DFT results

crystal  space group  system  theory  cleaving energy [J/m2]
1T-HfSe2  -  nanosheet, 3 layers  MACE-MPA-0+D3(BJ) (machine-learned potential)  0.49
MgZnCl4  C2/m  sheet, 1 layer  PBE+D3  0.20